We ran HSE06 on Rb2NiCo2S4 (Fmmm) and found that its calculated least direct gap is 2.32 eV.